Calculations on Na2LiFeH6 (space group P-3m1) (spiral order, spins rotating in 120° steps) with LDA (remark: doubtful: the smearing may have much effect on the result) yield a ΔE vs. the FM-start solution of 1.029 meV per Fe atom.